DFT results

According to PET-OMAD-S (machine-learned potential), MoWB in P4/nbm (superlattice with 2/2 periodicity) has a VRH shear modulus G of 149.2 GPa, a Young's modulus (Voigt–Reuss–Hill average) of 382.9 GPa, an isotropic Poisson ratio (VRH) of 0.283, a polycrystalline longitudinal elastic wave velocity vl of 6.082 km/s, a polycrystalline transverse sound velocity of 3.343 km/s and a Debye temperature from elastic wave velocities of 483.9 K.